La2Pd4Ga3 in Cmce by r²SCAN => electrons per atom (filled shells, Ga 4s) 1.2, band centre from the Fermi level (filled shells, Ga 4s) -6.62 eV, electrons per atom (filled shells, Ga 4p) 2.1, band centre from the Fermi level (filled shells, Ga 4p) -2.82 eV